Simulation summary

r²SCAN run on InGa2N3 in #119 finished: unit-cell volume = 152.8 Å³, number of formula units Z = 2, volume per atom = 12.73 Å³
GGA-PBEsol run on kotulskite (PdTe) in P63/mmc finished: unit-cell volume = 84.03 Å³, number of formula units Z = 2
r²SCAN run on MgZrAuAg in #216 finished: unit-cell volume (16 atoms) = 299.6 Å³
GGA-PBEsol run on Sc8P2As2BiSb3 in #12 finished: unit-cell volume (32 atoms) = 699.2 Å³, volume per atom = 21.85 Å³
SevenNet-0 (machine-learned potential) run on Hf2Au8Zn in #71 finished: unit-cell volume = 409.8 Å³, number of atoms in the cell = 22, volume per atom = 18.63 Å³
r2SCAN+rVV10 run on Cs2PtS2 in Immm finished: unit-cell volume = 283.9 Å³, number of atoms in the cell = 10
HSE06+D3(BJ) run on Re2S3Se in Pm finished: unit-cell volume (6 atoms) = 103.5 Å³
GGA-PBEsol run on Pb2HfZrO6 in #107 finished: unit-cell volume = 284.3 Å³, number of formula units Z = 2
GGA-PBE run on alpha-manganous sulfide finished: unit-cell volume (Z = 4) = 135.1 Å³, volume per atom = 16.89 Å³
GGA-PBEsol run on B2 LaHg finished: unit-cell volume (Z = 1) = 56.50 Å³, volume per atom = 28.25 Å³
HSE03 run on WAu3 in #59 finished: unit-cell volume (8 atoms) = 134.7 Å³
PET-OMAD-S (machine-learned potential) run on LiTaF6 (lithium hexafluorotantalate) in #148 finished: unit-cell volume (hexagonal axes, 24 atoms) = 363.9 Å³
GGA-PBE run on SnTi2O6 in #21 finished: unit-cell volume (Z = 2) = 385.1 Å³
GGA-PBE run on LaYNi10 in #47 finished: unit-cell volume = 166.4 Å³, number of atoms in the cell = 12, volume per atom = 13.87 Å³
r2SCAN+rVV10 run on HgO (mercury monoxide) in #148 finished: unit-cell volume (hexagonal axes, Z = 18) = 671.0 Å³, volume per atom = 18.64 Å³
SCAN run on Al5P3O3 in Pmm2 finished: unit-cell volume = 195.3 Å³, number of atoms in the cell = 11
r2SCAN+rVV10 run on Au2SnMoS6 in Pm finished: unit-cell volume = 434.2 Å³, number of formula units Z = 2, volume per atom = 21.71 Å³
GGA-PBEsol run on YScTa2O8 in #3 finished: unit-cell volume = 144.9 Å³, number of atoms in the cell = 12
PET-OMAD-S (machine-learned potential) run on HfZr2Mg3 in #139 finished: unit-cell volume = 502.3 Å³, number of atoms in the cell = 24
r2SCAN+rVV10 run on KPuSn2Br8 in P2/m finished: unit-cell volume = 427.4 Å³, number of atoms in the cell = 12
r²SCAN run on CaMgAgSn2 in I-4m2 finished: unit-cell volume (Z = 2) = 253.0 Å³
PET-MAD-S 1.6 (machine-learned potential) run on GeSiC2 in #122 finished: unit-cell volume = 178.1 Å³, number of formula units Z = 4
r²SCAN run on SrSiP2 in I-42d finished: unit-cell volume (Z = 4) = 367.7 Å³
r²SCAN run on CuBSSe in #24 finished: unit-cell volume (16 atoms) = 246.5 Å³
vdW-DF2 run on PtPdAgGa in P4mm finished: unit-cell volume = 69.94 Å³, number of formula units Z = 1
PBE+D3(BJ) run on PdNiTe4 in P2/m finished: unit-cell volume = 136.9 Å³, number of atoms in the cell = 6, volume per atom = 22.82 Å³
r²SCAN run on La3AuGe3 in #44 finished: unit-cell volume (14 atoms) = 364.6 Å³
r²SCAN run on Ag2CdSiTeS3 in #8 finished: unit-cell volume (Z = 2) = 386.6 Å³
r2SCAN+rVV10 run on α-PbO in P4/nmm finished: unit-cell volume = 79.49 Å³, number of atoms in the cell = 4
HISS run on FrRuF6 in #148 finished: unit-cell volume (hexagonal axes, 24 atoms) = 481.8 Å³, volume per atom = 20.07 Å³
r2SCAN+U run on Ba2La2Cu2Fe2O11 in #99 finished: unit-cell volume = 243.2 Å³, number of formula units Z = 1
r²SCAN run on La2NiCu3 in #44 finished: unit-cell volume (12 atoms) = 242.9 Å³